Computed values

| Formula | Space group | Method | Density of states at the Fermi energy [per eV per atom] |
|---|---|---|---|
| rhombohedral K₂PaTe₃O₁₂ | R3̄m | r2SCAN meta-GGA | 0.082 |
| orthorhombic Mg₆RhIr | Pmm2 | r2SCAN meta-GGA | 0.39 |
| orthorhombic ThCu₅Sn | Pnma | r2SCAN meta-GGA | 0.29 |
| Cr2GeN | R-3m | r2SCAN meta-GGA | 0.48 |